Computed values

We ran SCAN on As2 Ga3 In1 P2 (Pmm2) and found that its unit cell volume (8 atoms) is 181.3 Å³.
We ran r²SCAN on BaPt2In5 (Immm) and found that its unit cell volume (Z = 2) is 391.4 Å³ and its volume per atom is 24.46 Å³.
When cubic double perovskite Sr2CrReO6 is calculated with GGA-PBEsol (remark: doubtful), the unit cell volume is 458.9 Å³, the number of formula units Z is 4 and the volume per atom is 11.47 Å³.
When C1 N1 V2 (P63/mmc) is calculated with r²SCAN, the unit cell volume is 70.64 Å³, the number of atoms in the cell is 8 and the volume per atom is 8.830 Å³.
We ran HSE06 on the barium strontium tantalum oxide Ba3SrTa2O9 (P63/mmc) and found that its unit cell volume is 498.9 Å³, its number of formula units Z is 2 and its volume per atom is 16.63 Å³.
When intermetallic AgIn (P3m1) is calculated with GGA-PBE, the unit cell volume (Z = 2) is 88.10 Å³ and the volume per atom is 22.03 Å³.
We ran GGA-PBE on Ge2 Si2 Ta1 Zr3 (Pm) and found that its unit cell volume (8 atoms) is 141.6 Å³ and its volume per atom is 17.69 Å³.
We ran r²SCAN on the yttrium selenide Y3Se2 (R-3c) and found that its unit cell volume (hexagonal axes, Z = 6) is 819.9 Å³.
We ran HSE06+D3(BJ) on Sb1 Se3 Si1 (R-3) and found that its unit cell volume (hexagonal axes, 30 atoms) is 741.5 Å³.
When Bi1 Nb2 O8 Sb1 (P-1) is calculated with GGA-PBEsol, the unit cell volume is 324.2 Å³ and the number of formula units Z is 2.
When Mo1 S2 Se2 W1 (Cm) is calculated with PBE+D3(BJ), the unit cell volume (12 atoms) is 223.8 Å³.
We ran r²SCAN on intermetallic La3Ag2Al (P-3m1) and found that its unit cell volume is 336.0 Å³ and its number of formula units Z is 2.
We ran r²SCAN on Ge2 K2 O7 Pb2 (P-3) and found that its unit cell volume is 229.4 Å³ and its number of atoms in the cell is 13.
When Ta3N5 (Cmcm) is calculated with r²SCAN, the unit cell volume (32 atoms) is 409.0 Å³.
We ran r²SCAN+rVV10 on MnS2 (P-3m1) and found that its unit cell volume (Z = 1) is 54.80 Å³.
When intermetallic PtCo4Ni (P3m1) is calculated with MACE-MPA-0 (machine-learned potential), the unit cell volume (Z = 1) is 72.35 Å³.
We ran HSE06 on Al1 C2 Fe2 Mg1 Ni4 (I4/mmm) and found that its unit cell volume (20 atoms) is 206.7 Å³.
We ran r²SCAN+rVV10 on the lanthanum aluminum telluride LaAl3Te6 (P4/ncc) and found that its unit cell volume is 1330 Å³ and its number of atoms in the cell is 40.
When As1 Ce1 Ge1 O6 (P312) is calculated with HSE06, the unit cell volume is 108.4 Å³ and the number of atoms in the cell is 9.
When Al1 As4 B3 Ga2 N2 (Cm) is calculated with GGA-PBEsol, the unit cell volume (Z = 2) is 347.0 Å³.
When AgAlSi2As4 (I-4) is calculated with r²SCAN+rVV10, the unit cell volume (16 atoms) is 353.0 Å³ and the volume per atom is 22.06 Å³.
When ScCuS2 (R-3m) is calculated with HSE06, the unit cell volume (hexagonal axes, Z = 3) is 263.8 Å³.
We ran GGA-PBE on Er1 F1 S1 (Pnma) and found that its unit cell volume (Z = 4) is 233.3 Å³ and its volume per atom is 19.44 Å³.
We ran r²SCAN on the strontium zinc vanadium oxide SrZnV2O7 (P21/c) and found that its unit cell volume (Z = 4) is 589.2 Å³ and its volume per atom is 13.39 Å³.
We ran r²SCAN on the barium lutetium telluride BaLuTe2 (R-3m) and found that its unit cell volume (hexagonal axes) is 409.0 Å³ and its number of formula units Z is 3.
We ran PET-OMAD-S+D3(BJ) (machine-learned potential) on antifluorite K2Se and found that its unit cell volume (12 atoms) is 414.3 Å³.
When the cadmium indium selenide CdIn2Se4 (I-42m) is calculated with PET-OMat-S (machine-learned potential), the unit cell volume (Z = 2) is 423.1 Å³.
We ran MEAM (force field) on intermetallic Cr4Fe (C2/m) and found that its unit cell volume (10 atoms) is 119.1 Å³.
When NbCoNiAl (P42/mmc) is calculated with GGA-PBEsol, the unit cell volume (8 atoms) is 103.0 Å³.
We ran r²SCAN+rVV10 on the lithium thallium calcium oxide LiTlCa2O4 (I4/mmm) and found that its unit cell volume (Z = 2) is 205.8 Å³ and its volume per atom is 12.86 Å³.
We ran r²SCAN on intermetallic TiAu6Zn (P4/mmm) (remark: doubtful: it relaxed to a cell whose proportions differ from the given one's by over 8%) and found that its unit cell volume is 136.7 Å³, its number of formula units Z is 1 and its volume per atom is 17.09 Å³.
We ran r²SCAN+rVV10 on Ce1 I2 Te2 (C2/m) and found that its unit cell volume (Z = 4) is 804.0 Å³.